compound; symmetry; case; functional; result
Ag2 Ca1 Se4; I4₁/a; at a pressure of 1 GPa; r²SCAN; "a-axis lattice constant 7.367 angstrom; unit-cell edge length c 12.41 angstrom; density 5.638 g/cm3; mean distance to the closest neighbouring atom 2.569 angstrom; minimum distance from Ag to its nearest neighbors 2.493 angstrom; first-shell Ag bond distance (max.) 2.521 angstrom"
beta-Al₂TiO₅; -; Fe_Ti, 1/6 substitution; HSE06; "a-axis lattice constant 3.613 angstrom; cell parameter along the b axis 9.324 angstrom; unit-cell edge length c 9.548 angstrom; average of the 6 shortest interatomic distances from the doping site 1.943 angstrom; volume change per atom -0.488 %"